Calculated properties

With DFT-r2SCAN, we obtain for Ca₄MgN₆Si₂ (space group Fddd) (absolute temperature 600 K) a cubic forces at classical thermal displacements percent of harmonic of 20, a four phonon percent of heat carrying phonons scattering of 23 and a tunnelling percent of conductivity of 38.
With DFT-r2SCAN, we obtain for gamma-AlNaO₂ (absolute temperature 600 K) a cubic forces at classical thermal displacements percent of harmonic of 23, a four phonon percent of heat carrying phonons scattering of 24 and a tunnelling percent of conductivity of 34.
Calculations on BaMnO₆Rh (space group P312) (absolute temperature 300 K) with DFT-r2SCAN yield a cubic forces at classical thermal displacements percent of harmonic of 15, a four phonon percent of heat carrying phonons scattering of 8 and a tunnelling percent of conductivity of 4.
With DFT-r2SCAN, we obtain for Hf₂N₂S (space group P-3m1) (absolute temperature 300 K) a cubic forces at classical thermal displacements percent of harmonic of 13, a four phonon percent of heat carrying phonons scattering of 5 and a tunnelling percent of conductivity of 1.
Calculations on palmierite-type O₈P₂Sr₃ (absolute temperature 300 K) with DFT-r2SCAN yield a cubic forces at classical thermal displacements percent of harmonic of 14.
With DFT-r2SCAN, we obtain for LaN₂PaTe (space group I4mm) (absolute temperature 300 K) a cubic forces at classical thermal displacements percent of harmonic of 13, a four phonon percent of heat carrying phonons scattering of 11 and a tunnelling percent of conductivity of 1.
Calculations on ZnNiFe4O8 (space group R3m) (at 300 K) with r²SCAN+U yield a cubic forces at classical thermal displacements percent of harmonic of 17, a four phonon percent of heat carrying phonons scattering of 4 and a tunnelling percent of conductivity of 2.
Calculations on As₄Ba₃Mg₂ (space group C2/m) (absolute temperature 600 K) with r²SCAN+rVV10 yield a cubic forces at classical thermal displacements percent of harmonic of 28, a four phonon percent of heat carrying phonons scattering of 14 and a tunnelling percent of conductivity of 10.
With r²SCAN+rVV10, we obtain for Ba₃STe₂ (space group P-3m1) (absolute temperature 300 K) a cubic forces at classical thermal displacements percent of harmonic of 20, a four phonon percent of heat carrying phonons scattering of 10 and a tunnelling percent of conductivity of 3.
Calculations on SbOF3 (space group P212121) (at 300 K) with DFT-r2SCAN yield a cubic forces at classical thermal displacements percent of harmonic of 16, a four phonon percent of heat carrying phonons scattering of 18 and a tunnelling percent of conductivity of 17.
Calculations on MgPS₂Se (space group C2/m) (absolute temperature 300 K) with r²SCAN+rVV10 yield a cubic forces at classical thermal displacements percent of harmonic of 16, a four phonon percent of heat carrying phonons scattering of 6 and a tunnelling percent of conductivity of 2.
With DFT-r2SCAN, we obtain for MnS₄Y₂ (space group Fd-3m) (absolute temperature 300 K) a cubic forces at classical thermal displacements percent of harmonic of 19, a four phonon percent of heat carrying phonons scattering of 8 and a tunnelling percent of conductivity of 3.
With DFT-r2SCAN, we obtain for Mg₂N₃Nb (space group C2/c) (absolute temperature 600 K) a cubic forces at classical thermal displacements percent of harmonic of 18, a four phonon percent of heat carrying phonons scattering of 8 and a tunnelling percent of conductivity of 8.
With DFT-r2SCAN, we obtain for ClNa₃O₄W (space group P4/nmm) (absolute temperature 300 K) a cubic forces at classical thermal displacements percent of harmonic of 17.
With r²SCAN+U, we obtain for CrV2MoO6 (space group R3) (at 300 K) a cubic forces at classical thermal displacements percent of harmonic of 15, a four phonon percent of heat carrying phonons scattering of 2 and a tunnelling percent of conductivity of 1.
With DFT-r2SCAN, we obtain for wolframite-type GaO₄Ta (space group P2/c) (absolute temperature 600 K) a cubic forces at classical thermal displacements percent of harmonic of 18, a four phonon percent of heat carrying phonons scattering of 7 and a tunnelling percent of conductivity of 16.